V2B [I4/mcm, no. 140] was studied in r²SCAN, where its unit cell volume equals 124.9 Å³, its number of atoms in the cell equals 12 and its volume per atom equals 10.41 Å³.

Within r²SCAN, Cr3VO8H [Pm, no. 6] is found to have a unit cell volume of 117.5 Å³, a number of formula units Z of 1 and a volume per atom of 9.040 Å³.

Within r²SCAN, CoB [Pnma] is found to have a unit cell volume (8 atoms) of 60.43 Å³.

Au3AsSSe3 [Cm, no. 8] was studied in PET-OMat-S (machine-learned potential), where its unit cell volume (16 atoms) equals 408.3 Å³.

Within EAM (force field), Fe3Co2Pd2 [R3m] is found to have a unit cell volume (hexagonal axes, 21 atoms) of 263.2 Å³.

Within LDA, GeSi2N4 [P21/m, no. 11] is found to have a unit cell volume (Z = 2) of 153.5 Å³ and a volume per atom of 10.96 Å³.

PtSr2H4 [I4/mmm, no. 139] was studied in SevenNet-l3i5 (machine-learned potential), where its unit cell volume equals 209.8 Å³, its number of atoms in the cell equals 14 and its volume per atom equals 14.99 Å³.

Within optB88-vdW, Ga4N2PAs [I-42m, no. 121] is found to have a unit cell volume of 263.2 Å³ and a number of atoms in the cell of 16.

OsSb2 [Pnnm] was studied in LDA, where its unit cell volume (Z = 2) equals 128.0 Å³.

Within r2SCAN+U, Mn3Ni2O8 [C2/m, no. 12] is found to have a unit cell volume of 259.0 Å³, a number of formula units Z of 2 and a volume per atom of 9.960 Å³.

Bi6O8S [R-3, no. 148] was studied in r²SCAN, where its unit cell volume (hexagonal axes) equals 841.1 Å³ and its number of formula units Z equals 3.

Al2Te3 [I41md, no. 109] was studied in PET-OMAD-S (machine-learned potential), where its unit cell volume equals 697.4 Å³ and its number of atoms in the cell equals 20.

Pb3Si [R3m] was studied in GGA-PBE, where its unit cell volume (hexagonal axes, Z = 3) equals 446.4 Å³.

Within r²SCAN, In2Ti4N3 [R-3m] is found to have a unit cell volume (hexagonal axes, Z = 3) of 355.3 Å³.

Within PBE+D3(BJ), 1T-TaS2 is found to have a unit cell volume of 55.46 Å³ and a number of atoms in the cell of 3.

Cd2Tl3Na2Te5 [C2/m, no. 12] was studied in r2SCAN+rVV10, where its unit cell volume equals 763.7 Å³, its number of atoms in the cell equals 24 and its volume per atom equals 31.82 Å³.

Within revPBE+D3(BJ), Sb2STe2 [R3m, no. 160] is found to have a unit cell volume (hexagonal axes, 15 atoms) of 416.1 Å³.

Dy4B6O15 [C2/c, no. 15] was studied in r²SCAN, where its unit cell volume equals 948.0 Å³ and its number of formula units Z equals 4.

Ag5SiO4 [Pnnm, no. 58] was studied in HSE, where its unit cell volume equals 578.4 Å³ and its number of formula units Z equals 4.

Pb2HfSnO6 [Pmm2] was studied in SevenNet-l3i5 (machine-learned potential), where its unit cell volume equals 143.9 Å³ and its number of atoms in the cell equals 10.

GaRu2W [P4/mmm, no. 123] was studied in r2SCAN+D3(BJ)-ATM+SOC, where its unit cell volume equals 55.92 Å³ and its number of formula units Z equals 1.

Within r2SCAN+rVV10, Cs2TeCl4I2 [I4/mmm] is found to have a unit cell volume (Z = 2) of 643.9 Å³ and a volume per atom of 35.77 Å³.

Mg3BN3 [P4/mmm, no. 123] was studied in LDA, where its unit cell volume (Z = 1) equals 72.15 Å³.

ReCa2NaO6 [P21/c, no. 14] was studied in r²SCAN, where its unit cell volume equals 248.6 Å³ and its number of formula units Z equals 2.

Within HSE, MoGeAs [Cm, no. 8] is found to have a unit cell volume of 198.2 Å³ and a number of formula units Z of 4.

Within PBE+D3(BJ), cubic CdSe [F-43m, no. 216] is found to have a unit cell volume of 229.1 Å³ and a number of formula units Z of 4.

Nb2TaCN2 [Immm, no. 71] was studied in PET-OMAD-S (machine-learned potential), where its unit cell volume equals 128.8 Å³, its number of atoms in the cell equals 12 and its volume per atom equals 10.73 Å³.

Within r2SCAN+SOC, Nb2AlC [Cm, no. 8] is found to have a unit cell volume (8 atoms) of 116.4 Å³.

Mg4La2PtAg [Amm2] was studied in r2SCAN+D3(BJ), where its unit cell volume (Z = 2) equals 381.0 Å³.

TaOSe [P21/c, no. 14] was studied in r2SCAN+rVV10, where its unit cell volume equals 217.8 Å³ and its number of atoms in the cell equals 12.

Within r²SCAN, PaSr2H8 [Immm, no. 71] is found to have a unit cell volume of 255.4 Å³, a number of atoms in the cell of 22 and a volume per atom of 11.61 Å³.

Within r2SCAN+rVV10, CaSr3SiI4 [C2/m, no. 12] is found to have a unit cell volume of 1422 Å³ and a number of atoms in the cell of 36.